Sc-Rh-Al compound Sc2RhAl (F-43m, No. 216) by r2SCAN -> conduction-band density-of-states effective mass 8.9 m_0, effective density of states in the conduction band at 300 K 6.7e+20 cm^-3, energy separation to the next conduction band 0.11 eV, effective mass of a hole (m*h) 0.85 m_0, density of states effective mass of holes 3.4 m_0, effective density of states for holes at T = 300 K 1.5e+20 cm^-3
amorphous Hf59Zr41 oxide by r2SCAN+rVV10 (remark: a learned potential made the glass) -> density 7.83 g/cm3
NaAlNbP3O12 (R3c, No. 161) by r2SCAN -> calculated minimum direct band gap 3.21 eV
V-Cr compound V2Cr3 (I4/mmm, No. 139), -3% isotropic strain within the (001) plane by LDA -> DOS near EF (about ±0.2 eV) 0.635 states/eV per atom
Ca2GeO4 (I4/mmm), at 16 GPa by HSE06+BSE -> index of refraction at 589 nm (excitons included) 1.927
LTB (I41cd, No. 110) by PBE0 -> bulk modulus K 42 GPa
indium gallium aluminum arsenide (In2GaAlAs4) (Pmm2, No. 25) by PBEsol -> frequency of the lowest Γ-point optical mode (negative values denote imaginary frequencies) 45.96 1/cm, lattice thermal conductivity (κxx + κyy + κzz)/3 at 300 K 13.42 W/m-K, isotopically pure lattice thermal conductivity κ_pure at 300 K, averaged over x, y and z 13.47 W/m-K
Cd2K2Te2Se (C2/m, No. 12) by r2SCAN+rVV10 shifted to the HSE06 gap -> refractive index in the long-wavelength limit 2.37, electronic dielectric constant 5.63, refractive index at 589 nm 2.65, birefringence Δn at long wavelengths 0.112, refractive-index anisotropy at 589 nm 0.188, direct absorption onset at α = 1 μm⁻¹ 2.34 eV
La-Au-Ga-Sn compound La2Au4GaSn3 (P-4m2, No. 115) by r2SCAN -> lightness in the CIE L*a*b* color space 79, CIE a* 1, yellowness (b*) 2, CIELAB chroma C* 2
Pd-Pt-Cu compound Pd3Pt3Cu2 (Pmmm, No. 47) by r2SCAN -> ε2 at 3 eV excluding the intraband (Drude) term 9.4, ε2 at 5 eV excluding the intraband (Drude) term 4.2
calcium palladium phosphide (CaPd3P2) (C2/m, No. 12) by r2SCAN -> total magnetic moment per atom 0.00 μ_B/atom
Ag2Cs2SeTe (P4mm, No. 99) by LDA -> CBM effective mass 0.15 m_0
Cr8C5P3 (C2) by r2SCAN -> formation enthalpy 0.37 eV atom⁻¹
Nb-Pd-Zn compound NbPd2Zn (P4/mmm, No. 123) by r2SCAN -> average Bader charge of Nb 0.99 e, average Bader charge of Pd -0.70 e, average Bader charge of Zn 0.41 e
Co-Nb-In compound Co2NbIn (Fm-3m, No. 225) by r2SCAN -> ε2 at 0.5 eV excluding the intraband (Drude) term 11, ε2 at 0.75 eV excluding the intraband (Drude) term 13, ε2 at 1 eV excluding the intraband (Drude) term 13, ε2 at 1.25 eV excluding the intraband (Drude) term 11, ε2 at 1.5 eV excluding the intraband (Drude) term 11, ε2 at 2 eV excluding the intraband (Drude) term 44
AgTlTeO3 (Iba2, No. 45) by r2SCAN and r2SCAN+rVV10 -> ωLO,max 729 1/cm